Computed values

PBEsol+U predicts that Ba2SnMnO6 [Fm-3m, No. 225] (remark: not the ground state) has a net spin moment of 0.30 μ_B/atom.
r2SCAN+U predicts that MoO2 [Fm-3m, No. 225] (temperature: 600 K) has a cubic anharmonic force as a percentage of the harmonic force at classical thermal displacements of 15, a 100 × τ_4ph⁻¹/τ_total⁻¹ for heat-carrying modes of 4 and a percentage of lattice thermal conductivity from wave-like tunnelling of 3.
r2SCAN meta-GGA predicts that BiNiTeO6 [P-31c] has an energy above the ground-state hull of 0.0 meV per atom, an atomisation energy per atom of 4.10 eV atom⁻¹, a mass per unit volume of 7.20 g/cm³ and a ΔEf with SOC of -1.115 eV atom⁻¹.
HSE06 hybrid DFT predicts that Li2CaSiSe4 [I-4, No. 82] has a lowest q = 0 optical phonon frequency ν_opt (minus sign if imaginary) of 58.86 cm^-1.
r2SCAN meta-GGA predicts that ordered ScMg0.5Zn0.5Rh2 [R-3m, No. 166] has a scandium electric field gradient (Vzz) of 0.02 ×10²¹ V/m², a magnesium electric field gradient (Vzz) of 0.11 ×10²¹ V/m², an EFG asymmetry parameter η at the Mg site of 0.00, a modulus of the magnesium nuclear quadrupole coupling e²Qq/h of 0.537 MHz, a highest NQR transition frequency for Mg of 0.161 MHz and a zinc electric field gradient (Vzz) of -0.36 ×10²¹ V/m².
r2SCAN meta-GGA predicts that YScGa2 [Amm2, No. 38] has a modulus of rigidity (G) of 48.7 GPa, an elastic modulus of 120 GPa, a Poisson's ratio ν of 0.24, a mass per unit volume of 5.16 g/cm³, a modulus of hydrostatic compression of 76.0 GPa and an AU of 0.41.
r2SCAN+rVV10 with HSE06 band edges gives a monoclinic Nb2Se3(10-1)/cubic RuSi(100) Schottky contact (remark: this method failed a lab check: a barrier's change between two metals on one substrate) a ΦBn of 0.45 eV and a ΦBp of 0.25 eV.
r2SCAN with HSE06 band edges gives Hf_Y in NaYRuH6 [F-43m, No. 216] a (+1/0) charge transition level above the VBM of 3.88 eV and a (+1/0) charge transition level below the CBM of 0.06 eV.
HSE06 hybrid DFT gives La2Rh4GaAl3 [P-4m2] a lowest q = 0 optical phonon frequency ν_opt (minus sign if imaginary) of 51.65 cm^-1.
HSE06 hybrid DFT predicts that WTaC2 [Pmm2] has a lowest q = 0 optical phonon frequency ν_opt (minus sign if imaginary) of 146.5 cm^-1.
r2SCAN meta-GGA gives ScCoSi3 [Cmmm, No. 65] a ΔHf of -0.57 eV atom⁻¹.
r2SCAN meta-GGA gives Ta2AlC [R3m, No. 160] a small-sphere absorption in water over the 400–700 nm range of 13 μm²/μm³ and a small-sphere absorption in water over the 700–1350 nm range of 5.9 μm²/μm³.
r2SCAN meta-GGA gives Ca2Ag5Ga2 [P4/mmm] a Bader partial charge averaged over Ca sites of 1.42 e, a Bader partial charge averaged over Ag sites of -0.51 e and a Bader partial charge averaged over Ga sites of -0.14 e.
r2SCAN meta-GGA gives Ba2SrTi2O7 [I4/mmm] a dE_g/dP of 13.7 meV/GPa, a calculated derivative of the band gap with respect to ln V of -1.80 eV, a calculated change in the smallest direct energy gap per unit volumetric strain of -1.05 eV and a modulus of hydrostatic compression of 131 GPa.
r2SCAN meta-GGA gives Ti3IrCu2 [Cmmm] a calculated band gap including spin-orbit coupling of 0.00 eV.
HSE06 hybrid DFT predicts that the (010) surface plane of GeO2 [Pna2_1, No. 33] (7.2 Å thick film) has a surface energy of 1.56 J m-2.
r2SCAN meta-GGA predicts that LaPtP [I4_1md, No. 109] has a phonon-induced electrical resistivity parallel to the basal plane at 300 K of 72.96 micro-ohm cm, a c-axis electron-phonon resistivity at 300 K of 164.4 micro-ohm cm, a λ of 0.426 and a 300 K electron mean free path of 3.651 nm.
r2SCAN meta-GGA predicts that VNi4Zn3 [P4/mmm] has a second-order elastic constant C11 of 295 GPa, a second-order elastic constant C12 of 92.5 GPa, a second-order elastic constant C13 of 160 GPa, a second-order elastic constant C33 of 227 GPa, a second-order elastic constant C44 of 122 GPa and a second-order elastic constant C66 of 54.0 GPa.
r2SCAN+rVV10 predicts that face-centered cubic Ag(100) on cubic ZnTe(100) (remark: this method failed a lab check: work of separation) has a separation work of 0.915 J m-2.
PET-OMat-S (machine-learned potential) gives MgSn2WO6 [R3, No. 146] (remark: doubtful) an elastic stiffness constant C44 of 22.88 GPa, a Poisson's ratio νH in the Hill approximation of 0.335, a polycrystalline longitudinal sound velocity of 4.136 km/s, a shear sound speed (polycrystalline) of 2.060 km/s and an elastic Debye temperature θD of 288.0 K.
HSE06 hybrid DFT predicts that a (10-10) film of Cu5Al (about 8 Å thick ({11-20} on the underlying hexagonal axes)) has a work function of 4.43 eV.
r2SCAN meta-GGA predicts that MgY2Ni9 [R3m] (+0.75% biaxial strain in the (10-10) plane) (remark: doubtful) has an atomic volume of 13.7 Å³ per atom.
HSE06 hybrid DFT predicts that LiAgNpO5 [C2/c] has a calculated direct gap Eg^dir of 1.46 eV and a calculated band gap including spin-orbit coupling of 1.38 eV.
r2SCAN shifted to the HSE06 gap gives LiTbO2 [Pnma] (remark: 4f levels left out) an E_onset (direct absorption, α = 1/μm) of 6.32 eV, a calculated energy difference ΔE (absorption onset minus band gap) of 0.09 eV, an E_onset (direct absorption, α = 10/μm) of 6.70 eV, a direct contribution to the absorption coefficient at 589 nm of 0.00 per μm and an ideal solar conversion efficiency of a 0.5 micron thick PV cell without phonon-assisted absorption of 0.0 %.